r2SCAN run on orthorhombic Ba₄SrRh₂Pd₂Ge₄H₅F (space group Imm2, No. 44) finished: conventional cell volume = 772.2 Å³, number of formula units Z = 2, volume per atom = 20.32 Å³
PBEsol run on tetragonal Fe₅GaSn₂ (space group I4/mmm, No. 139) finished: conventional cell volume (Z = 2) = 210.4 Å³
GFN1-xTB (tight binding) run on B2NP (space group P-6m2) finished: conventional cell volume = 51.84 Å³, number of atoms in the cell = 4
PET-OMat-S+D3(BJ) (machine-learned potential) run on rhombohedral Rb₃Ag₃Sb₂ (space group R3̄m, No. 166) finished: conventional cell volume (hexagonal axes) = 782.9 Å³, number of formula units Z = 3